r²SCAN predicts that RhNiAg2F8 (P2/m) has a net moment of 1.00 μB/formula unit.
r²SCAN+rVV10 predicts that Bi4Se3S3 (R3m) has a net moment per formula unit of 0.00 μB.
r²SCAN predicts that Ga2Ir3Fe3Ti3Ge (Imm2) (remark: the magnetic order is undecided) has a total magnetic moment per formula unit of 0.43 μB.
HSE06 predicts that FeNbTa4 (C2/m) (remark: another spin order may be lower) has a net moment of 0.98 μB/formula unit.
r²SCAN gives Hg7F13 (P4/mmm) a magnetic moment per formula unit of 0.00 μB.
r²SCAN predicts that Cd3K2GeP4 (P-3m1) has a total magnetic moment of 0.00 μB per formula unit.
PBE predicts that MnCdSe2 (C2/m) has a net magnetic moment of 0.00 μB/formula unit.
r²SCAN+rVV10 gives Cu2Pt4Ir3 (P-3m1) a net moment of 0.00 μB/formula unit.
r²SCAN predicts that WVTiMg2N5 (P63mc) has a total magnetic moment of 0.00 μB/formula unit.
r²SCAN+rVV10 predicts that Sc7Ge2Te2 (Imm2) has a net magnetic moment of 0.00 μB/formula unit.
r²SCAN gives RuCoS4 (P21/c) a total spin moment per formula unit of 1.00 μB.
rVV10+SOC predicts that TiVS3Se (P3m1) (remark: another spin order may be lower) has a magnetic moment of 0.91 μB per formula unit.
MS-B86bl predicts that SnFe3Ge (R-3m) has a total magnetic moment of 6.00 μB per formula unit.
r²SCAN+rVV10 predicts that Mg2SCl2 (P-3m1) has a magnetic moment of 0.00 μB/formula unit.
PBE predicts that PtPd8Se (Cmmm) has a net magnetic moment of 0.89 μB per formula unit.
r²SCAN+rVV10 predicts that In2SnTe4 (I422) has a total magnetic moment of 0.00 μB per formula unit.